When CsRb3AuSb (space group Cmcm) is calculated with DFT-HSE06, the theoretical smallest direct band-gap energy Eg,dir is 0.85 eV.